Computed values

FePbGe [Pbcm] by rSCAN (remark: another spin order may be lower) -> net magnetic moment 2.45 μB/formula unit
Cr3PdN [P-4m2] by r2SCAN -> magnetic moment 0.00 μB per formula unit
TiSe2 [P63mc] by rev-vdW-DF2 -> total magnetization per formula unit 0.00 μB
Cs$_2$NaGaAs$_2$ [Ibam] by HSEsol -> net magnetic moment 0.00 μB per formula unit
Fe$_2$As$_2$O$_7$ [C2/m] by PBEsol+SOC (remark: another spin order may be lower) -> total magnetization per formula unit 8.02 μB
Rh$_2$VAl [Fm$\bar{3}$m] by r2SCAN+SOC -> magnetic moment 1.93 μB per formula unit
Mn2IrRh2PtAl2 [I-4] by r2SCAN+rVV10 (remark: another spin order may be lower) -> magnetic moment 9.15 μB/formula unit
InFeBr$_6$ [P$\bar{1}$] by PBEsol -> net moment 0.00 μB/formula unit
EuHfSSe2 [Pnma] by PBE+U (remark: another spin order may be lower) -> net moment per formula unit 7.0 μB
BaEuSc$_2$O$_5$ [P4/mmm] by PBE -> net moment 0.00 μB/formula unit
PbCe2Cl2 [P-3m1, #164] by r2SCAN+rVV10 -> total magnetic moment per formula unit 0.00 μB
CoNi$_2$WO$_6$ [R3] by HSE06 -> magnetic moment per formula unit 3.0 μB
BaVO2(SeO3)F [Pbca] by r2SCAN -> total magnetic moment per formula unit 0.00 μB
Zr$_6$PtIn$_2$ [P$\bar{6}$2m] by r2SCAN -> total spin moment per formula unit 0.00 μB
Mn3CoRuGe3 [P6322, #182] by r2SCAN (remark: another spin order may be lower) -> magnetic moment 10.85 μB/formula unit
Li2NiF6 [P42/mnm] by r2SCAN+U -> total spin moment 0.00 μB/formula unit
LiLa$_2$CCl$_2$ [P$\bar{3}$m1] by r2SCAN -> total spin moment 0.00 μB/formula unit
Sb$_4$Se$_3$S$_3$ [P2$_1$/m] by r2SCAN+rVV10 -> total magnetization per formula unit 0.00 μB
HgFe$_2$S$_4$ [Fd$\bar{3}$m] by HSE06 (remark: another spin order may be lower) -> total spin moment per formula unit 2.00 μB
V$_6$Ag$_3$O$_{13}$ [C2/m] by r2SCAN (remark: another spin order may be lower) -> magnetic moment 7.00 μB/formula unit
Cs4CuCrF8 [I4/mcm] by PBE+U (remark: another spin order may be lower) -> total magnetic moment per formula unit 4.69 μB
Sr$_2$PdAu [P2$_1$/m] by r2SCAN -> magnetic moment 0.00 μB/formula unit
Sr$_3$WO$_6$ [P2$_1$/c] by r2SCANh -> magnetic moment 0.00 μB/formula unit
Mn$_{16}$AlGe$_{12}$ [Cm] by PBE (remark: another spin order may be lower) -> total magnetic moment per formula unit 19.55 μB